Calculated properties

We ran optB88-vdW on MoSi2C3 (P63mc) and found that its unit cell volume is 135.7 Å³ and its number of formula units Z is 2. We ran r²SCAN+rVV10 on LaICl$_{3}$ (P2$_{1}$/m) and found that its conventional cell volume is 609.6 Å³ and its number of formula units Z is 4. We ran r2SCAN on PtAg$_{3}$Zn$_{4}$ (P4/mmm) and found that its volume of the unit cell (8 atoms) is 121.5 Å³. When InNiO$_{3}$ (Pnma) is calculated with MACE-MPA-0 (machine-learned potential), the unit-cell volume (20 atoms) is 211.6 Å³. When ScCo$_{4}$Pd (F$\bar{4}$3m) is calculated with r2SCAN, the unit cell volume (24 atoms) is 312.5 Å³ and the volume per atom is 13.02 Å³. We ran PBE on Ta2CO (P-6m2) and found that its unit cell volume (Z = 1) is 45.66 Å³. When TaSi (Cmmm) is calculated with LDA, the unit-cell volume is 60.73 Å³ and the number of atoms in the cell is 4. When Na$_{3}$IrBr$_{6}$ (P2$_{1}$/c) is calculated with r²SCAN+rVV10, the conventional cell volume (Z = 2) is 513.0 Å³. We ran rev-vdW-DF2 on Pb$_{2}$Sn$_{6}$Se$_{7}$S (Cm) and found that its unit-cell volume is 867.2 Å³, its number of atoms in the cell is 32 and its volume per atom is 27.10 Å³. We ran EAM (force field) on TiMo$_{4}$Al (C2/m) and found that its conventional cell volume is 193.5 Å³ and its number of atoms in the cell is 12. When MgSiO3 (Pnma) is calculated with PET-OMat-S (machine-learned potential), the cell volume is 167.9 Å³ and the number of atoms in the cell is 20. When Ca2BN2F (Immm) is calculated with r2SCAN, the volume of the conventional unit cell (Z = 2) is 164.8 Å³. We ran rev-vdW-DF2 on BiCdO$_{2}$I (P4mm) and found that its cell volume is 115.8 Å³, its number of atoms in the cell is 5 and its volume per atom is 23.16 Å³. When zircon-type terbium vanadate is calculated with RPBE, the unit cell volume (Z = 4) is 340.6 Å³ and the volume per atom is 14.19 Å³. We ran PBEsol on CaBiAsO$_{6}$ (P312) and found that its unit-cell volume (Z = 1) is 118.5 Å³. When Pd$_{6}$AuCu (P4/mmm) is calculated with HSE06, the unit cell volume (8 atoms) is 119.3 Å³. We ran r2SCAN on Gd2AlGe2 (P4/mbm) and found that its cell volume V (10 atoms) is 215.8 Å³ and its volume per atom is 21.58 Å³. We ran rVV10 on CaZnSi (I4$_{1}$md) and found that its unit-cell volume (12 atoms) is 258.5 Å³. We ran PBE on BAlAsSb (Pmm2) and found that its volume of the conventional unit cell (Z = 1) is 84.93 Å³ and its volume per atom is 21.23 Å³. We ran PBEsol on MnFeNi4Pt2 (I4/mmm) and found that its volume of the conventional unit cell (16 atoms) is 192.8 Å³ and its volume per atom is 12.05 Å³. When Pd10ZnHg (C2/m) is calculated with vdW-DF2, the volume of the unit cell is 416.8 Å³ and the number of formula units Z is 2. We ran PET-OMat-S (machine-learned potential) on ordered Sc$_{0.75}$In$_{0.25}$N (P4/mmm) and found that its conventional cell volume is 95.42 Å³, its number of atoms in the cell is 8 and its volume per atom is 11.93 Å³. When LaCoNiAs$_{2}$ (F222) is calculated with r2SCAN (remark: doubtful: it relaxed to a cell whose proportions differ from the given one's by over 8%), the unit-cell volume is 354.3 Å³, the number of atoms in the cell is 20 and the volume per atom is 17.71 Å³. We ran r²SCAN+D3(BJ) on C$_{12}$H$_{24}$N$_{2}$Te$_{2}$ (P$\bar{1}$) and found that its unit-cell volume (Z = 1) is 396.1 Å³. When Ti2Pt2AlSb (I-42d) is calculated with PBEsol, the unit-cell volume (Z = 4) is 444.7 Å³. When zinc-blende aluminum arsenide is calculated with PBEsol, the unit cell volume (Z = 4) is 182.8 Å³ and the volume per atom is 22.85 Å³. When Li$_{2}$InGaS$_{4}$ (I$\bar{4}$) is calculated with PBEsol, the conventional cell volume is 336.5 Å³ and the number of formula units Z is 2. When NbVO$_{4}$ (Pmn2$_{1}$) is calculated with HISS, the volume of the conventional unit cell (12 atoms) is 147.0 Å³ and the volume per atom is 12.25 Å³. When BaNi$_{9}$P$_{5}$ (P6$_{3}$/mmc) is calculated with r2SCAN, the unit cell volume (Z = 2) is 391.8 Å³. We ran r2SCAN on ScCo$_{2}$C$_{2}$ (I4/mmm) and found that its unit-cell volume is 91.10 Å³, its number of atoms in the cell is 10 and its volume per atom is 9.110 Å³. When Ga$_{4}$PBi$_{2}$Sb (R3m) is calculated with PET-OMAD-S (machine-learned potential), the unit cell volume (hexagonal axes) is 665.4 Å³, the number of formula units Z is 3 and the volume per atom is 27.73 Å³. We ran HSE06 on K$_{2}$TiH$_{6}$ (P$\bar{6}$2m) and found that its unit cell volume is 102.5 Å³ and its number of formula units Z is 1.